## monoclinic Y₆ZnS₅ [No. 12]
r2SCAN results
energy above hull: 0.0 meV/atom
cohesive energy: 5.38 eV/atom
states at Fermi level: 0.32 per eV per atom
unenhanced Sommerfeld coefficient: 9.1 mJ/(mol K²)
density: 4.81 g/cm³

## tetragonal Zr₂Pd₉In [No. 123]
r2SCAN results
energy above hull: 0.0 meV/atom
cohesive energy: 4.98 eV/atom
states at Fermi level: 0.21 per eV per atom
unenhanced Sommerfeld coefficient: 5.8 mJ/(mol K²)
density: 10.86 g/cm³

## hexagonal LaPdSb [No. 194]
r²SCAN+rVV10 results
energy above hull: 6 meV/atom
cohesive energy: 5.08 eV/atom
states at Fermi level: 0.19 per eV per atom
unenhanced Sommerfeld coefficient: 1.32 mJ/(mol K²)
density: 8.06 g/cm³
formation energy with spin-orbit coupling: -1.256 eV/atom

## Sr3Fe2OsO9 [P-3m1]
r²SCAN+U results
energy above hull: 0.0 meV/atom
states at Fermi level: 0.30 per eV per atom
unenhanced Sommerfeld coefficient: 10.8 mJ/(mol K²)
density: 6.42 g/cm³
formation energy with spin-orbit coupling: -2.310 eV/atom

## TiV2 [I4/mmm]
PBEsol+DMFT results
electronic heat capacity coefficient γ: 13.449 mJ/(mol K²)

## NiRh3Al4 [P4/mmm]
r2SCAN results
energy above hull: 13 meV/atom
cohesive energy: 5.45 eV/atom
states at Fermi level: 0.38 per eV per atom
unenhanced Sommerfeld coefficient: 7.20 mJ/(mol K²)
density: 7.67 g/cm³

## orthorhombic Sr₂Ge [No. 62]
harmonic phonons in HSE06 (as a correction to r²SCAN's) results
vibrational entropy at 298 K by HSE06: 134.7 J/(mol K)
harmonic heat capacity at 298 K by HSE06: 73.2 J/(mol K)
ratio of the lowest phonon gap's upper edge to its lower (1 if there is no gap) by HSE06: 1
highest phonon at Γ without the LO shift by HSE06: 153 cm⁻¹
most imaginary phonon (negative, or 0 if there is none) by HSE06: 0 cm⁻¹
lowest optical phonon at Γ (negative if imaginary) by HSE06: 56 cm⁻¹

## a-Fe₀.₅₈B₀.₂₄Co₀.₁₈
r2SCAN results
remark: a learned potential made the glass
vibrational entropy at 300 K: 2.84 k_B per atom
zero-point energy: 51.8 meV/atom

## tetragonal Ce₄AmO₁₀ [No. 139]
r2SCAN results
energy above hull: 8 meV/atom
cohesive energy: 6.69 eV/atom
states at Fermi level: 0.10 per eV per atom
unenhanced Sommerfeld coefficient: 3.5 mJ/(mol K²)
density: 8.01 g/cm³
formation energy with spin-orbit coupling: -3.616 eV/atom

## IrCo5Ni [I4mm]
PBEsol+DMFT results
electronic heat capacity coefficient γ: 80.15 mJ/(mol K²)

## monoclinic Ca₃PdSn₃ [No. 12]
r2SCAN results
energy above hull: 0.0 meV/atom
cohesive energy: 3.67 eV/atom
states at Fermi level: 0.29 per eV per atom
unenhanced Sommerfeld coefficient: 4.83 mJ/(mol K²)
density: 5.11 g/cm³
formation energy with spin-orbit coupling: -0.795 eV/atom

## rhombohedral SrCaSe₂ [No. 166]
r²SCAN+rVV10 results
vibrational entropy (50 K): 15.6 J/(mol K)
vibrational entropy (100 K): 53.6 J/(mol K)
vibrational entropy (200 K): 111.6 J/(mol K)
vibrational entropy (298 K): 149.2 J/(mol K)
vibrational entropy (600 K): 217.2 J/(mol K)
vibrational entropy (1000 K): 268.0 J/(mol K)

## Ag14InSb [Amm2]
r2SCAN results
energy above hull: 57 meV/atom
cohesive energy: 2.79 eV/atom
states at Fermi level: 0.25 per eV per atom
unenhanced Sommerfeld coefficient: 9.3 mJ/(mol K²)
density: 9.97 g/cm³
formation energy with spin-orbit coupling: 0.026 eV/atom

## ScZr4TiSi4 [P4/m]
PBEsol+DMFT results
electronic heat capacity coefficient γ: 30.15 mJ/(mol K²)

## rhombohedral Pt₂Ge₃ [No. 167]
r2SCAN results
energy above hull: 97 meV/atom
cohesive energy: 4.91 eV/atom
states at Fermi level: 0.26 per eV per atom
unenhanced Sommerfeld coefficient: 3.05 mJ/(mol K²)
density: 10.72 g/cm³
formation energy with spin-orbit coupling: -0.299 eV/atom

## tetragonal RhNi₄Cu₄ [No. 139]
PBEsol+DMFT results
electronic heat capacity coefficient γ: 51.822 mJ/(mol K²)